Computed values

Compound; Symmetry; Functional; Result
SrMgC2O6; R-3; r²SCAN+D4; "cell volume (hexagonal axes, 30 atoms) 340.8 Å³; volume per atom 11.36 Å³"
Pt2B; P63/mmc; MACE-MPA-0 (machine-learned potential); "conventional cell volume 79.05 Å³; number of atoms in the cell 6; volume per atom 13.18 Å³"
BaInFeF6; P3m1; r²SCAN+rVV10; "volume of the conventional unit cell 131.4 Å³; number of atoms in the cell 9"
PdPt2Ag6; C2/m; r²SCAN; "unit cell volume (18 atoms) 298.3 Å³; volume per atom 16.57 Å³"
CuAuTe2Se2; P2/c; r²SCAN; "volume of the unit cell (Z = 2) 298.4 Å³; volume per atom 24.87 Å³"
L12 ScGa3; Pm-3m; vdW-DF-C09; volume of the conventional unit cell (Z = 1) 67.72 Å³
Sr3Be3Sb2AsH3; R3; PBEsol; "conventional cell volume (hexagonal axes) 630.8 Å³; number of atoms in the cell 36"
MgCdHg2Te4; Pmm2; r²SCAN; "cell volume 280.0 Å³; number of formula units Z 1"
TiTa3S6; Pmma; r²SCAN+rVV10; "volume of the conventional unit cell 710.4 Å³; number of atoms in the cell 40"
Ti3Pt2NiSi3; Cm; SevenNet-l3i5 (machine-learned potential); volume of the unit cell (36 atoms) 579.9 Å³
Zn2HfSiO6; R3; r²SCAN; "unit cell volume (hexagonal axes) 606.7 Å³; number of formula units Z 6"
alpha-bismuth; -; PW91; volume of the conventional unit cell (hexagonal axes, 6 atoms) 223.5 Å³
Nb3Si5As; C2; LDA; "unit cell volume 261.7 Å³; number of atoms in the cell 18"
tetragonal calcium chloride; -; WC; "volume of the unit cell (Z = 2) 167.3 Å³; volume per atom 27.89 Å³"
CdZn3O4; Cm; PBEsol; "unit cell volume 205.9 Å³; number of formula units Z 2"
CoPd5C2; C2; r²SCAN+rVV10; unit cell volume (Z = 2) 197.5 Å³